Formula & Space group & Method & Result \\
\hline
triclinic AlW$_{3}$O$_{8}$ & #2 & r2SCAN+U & m$_{e}$*[010] 0.66 m₀; electron m* at 18° relative to the a axis 17 m₀; electron effective mass at 17° from c* 27 m₀ \\
triclinic CoSb$_{2}$O$_{3}$Cl$_{2}$ & #2 & r2SCAN+U+rVV10 & effective mass of electrons at an angle of 17° to [10$\bar{1}$] 0.41 m₀; effective mass of electrons at an angle of 7° to [101] 0.92 m₀; electron effective mass at 2° from the normal to the ac plane 10 m₀ \\
ordered Hf$_{0.5}$Zr$_{0.5}$O$_{2}$ & #88 & r2SCAN & electron mass m* in the basal (ab) plane 0.74 m₀; electron effective mass along the c axis 2.5 m₀ \\
triclinic C$_{13}$H$_{14}$N$_{2}$O$_{6}$S & #2 & r2SCAN+rVV10 & electron effective mass along a direction 6° from [001] 3.3 m₀; effective mass of electrons at an angle of 18° to [1$\bar{1}$0] 11 m₀; effective mass of electrons at an angle of 12° to [110] 32 m₀ \\
monoclinic K$_{3}$NdTb$_{2}$Te$_{6}$ & #12 & r2SCAN+rVV10 & m$_{e}$*[010] 0.41 m₀; m$_{e}$*[100] 0.41 m₀; electron effective mass perpendicular to the ab plane 0.72 m₀ \\
triclinic Na$_{4}$Sn$_{4}$(C$_{2}$O$_{4}$)$_{3}$F$_{6}$ & #2 & r2SCAN & electron m* at 6° relative to the a axis 2.5 m₀; effective mass of electrons at an angle of 14° to [1$\bar{1}$$\bar{1}$] 7.6 m₀; effective mass of electrons at an angle of 9° to [01$\bar{1}$] 15 m₀ \\
BiScNpO6 & P-31c & r2SCAN & electron mass m* in the basal (ab) plane 3.1 m₀; electron effective mass along the c axis 1.4 m₀ \\
monoclinic C$_{5}$H$_{6}$N$_{4}$OS & #15 & r2SCAN+rVV10 & effective mass of electrons at an angle of 14° to [10$\bar{1}$] 1.5 m₀; electron effective mass at 20° from c* 3.5 m₀; m$_{e}$*[010] 5.0 m₀ \\
tetragonal Ba$_{2}$AgCuSe$_{2}$F$_{2}$ & #115 & r2SCAN & electron mass m* in the basal (ab) plane 0.31 m₀; electron effective mass along the c axis 0.46 m₀ \\
IrH2F6 & P21/c & r2SCAN+rVV10 & m$_{e}$*[100] 39 m₀ \\
Cs2TlLaO4 & I-4 & r2SCAN+rVV10 & electron mass m* in the basal (ab) plane 0.63 m₀; electron effective mass along the c axis 0.69 m₀ \\
C8H6N2O & P21/c & r2SCAN+rVV10 & electron m* at 3° relative to the a axis 1.9 m₀; electron effective mass at 3° from c* 15 m₀; m$_{e}$*[010] 35 m₀ \\
orthorhombic CsTl$_{2}$AgBr$_{4}$ & #63 & r2SCAN+rVV10 & electron effective mass along the c axis 0.45 m₀; m$_{e}$*[100] 0.60 m₀; m$_{e}$*[010] 31 m₀ \\
trigonal FeGeSbO$_{6}$ & #163 & r2SCAN+U & electron mass m* in the basal (ab) plane 5.2 m₀ \\
orthorhombic RbTlF$_{2}$ & #26 & r2SCAN & m$_{e}$*[010] 0.30 m₀; m$_{e}$*[100] 0.39 m₀; electron effective mass along the c axis 2.4 m₀ \\
monoclinic Rb$_{2}$La$_{2}$PaS$_{6}$ & #12 & r2SCAN+rVV10 & effective electron mass at 6° to the a* axis 2.9 m₀; m$_{e}$*[010] 3.0 m₀; electron effective mass along a direction 6° from [001] 5.5 m₀ \\